Simulation summary

Formula & Space group & Method & Result \\
\hline
orthorhombic Sn$_3$Si & Pmma, orthorhombic & DFT-HSE06 & cell volume 247.4 Å³; number of atoms in the cell 8 \\
orthorhombic Li$_2$AgAuTiS$_4$ & I222, orthorhombic & DFT (LDA) & cell volume 346.4 Å³; number of atoms in the cell 18 \\
VSb2S6 & R3 & r2SCAN+D3(BJ) & cell volume (hexagonal axes, Z = 3) 608.2 Å³ \\
monoclinic CsRb$_3$I$_8$ & Cm, monoclinic & vdW-DF3-opt2 & cell volume 1213 Å³; number of formula units Z 2 \\
tetragonal La$_3$BN$_3$ & P4/mmm, tetragonal & DFT-PBEsol & cell volume (7 atoms) 111.6 Å³; volume per atom 15.95 Å³ \\
tetragonal AuGaO$_2$ & P4mm, tetragonal & rev-vdW-DF2 & cell volume (Z = 1) 58.18 Å³ \\
rhombohedral HgW$_4$S$_8$ & R-3m, rhombohedral & DFT-r2SCAN & cell volume (hexagonal axes) 771.0 Å³; number of formula units Z 3 \\
Li2TiBr6 & P-31m & MACE-MPA-0+D3(BJ) (machine-learned potential) & cell volume (Z = 1) 226.2 Å³ \\